Q: What does r²SCAN+U give for CuMgCoO3 (space group P21/m)?
A: The cell volume (48 atoms) is 466.1 Å³ and the volume per atom is 9.710 Å³.

Q: What does PET-MAD-S 1.6 (machine-learned potential) give for SnS₂ (space group Fd-3m)?
A: The unit-cell volume (48 atoms) is 1132 Å³.

Q: What does HSE06 give for MgLaCuP₂ (space group Cm)?
A: The cell volume V is 207.0 Å³ and the number of formula units Z is 2.

Task: estimate the HSE06 result for Cd2SnSiAs4 (space group I-42m).
Answer: unit-cell volume 417.5 Å³ and number of formula units Z 2

Q: What does PBE give for TaNbC2 (space group P4/mmm)?
A: The cell volume is 45.32 Å³ and the number of formula units Z is 1.

Task: estimate the r2SCAN result for ThRuGe₂ (space group Cmcm).
Answer: conventional cell volume 317.9 Å³ and number of atoms in the cell 16

Task: estimate the r2SCAN result for BaNiIrSi₂ (space group I-4m2).
Answer: unit cell volume 202.1 Å³ and number of atoms in the cell 10

Task: estimate the HSE06 result for Cs₂Pd₃S₄ (space group Fmmm).
Answer: cell volume (Z = 4) 992.2 Å³ and volume per atom 27.56 Å³

Task: estimate the r²SCAN+rVV10 result for BaCdO₂ (space group Pnma).
Answer: unit cell volume (16 atoms) 266.7 Å³

Task: estimate the rev-vdW-DF2 result for 1T-HfS₂.
Answer: volume of the unit cell 66.44 Å³, number of atoms in the cell 3 and volume per atom 22.15 Å³

Task: estimate the r2SCAN result for ordered CdSe₀.₈Te₀.₂ (space group C2/m).
Answer: unit cell volume (20 atoms) 481.1 Å³

Q: What does PET-OMAD-S (machine-learned potential) give for SrGaSb (space group R3)?
A: The unit cell volume (hexagonal axes) is 1078 Å³ and the number of atoms in the cell is 36.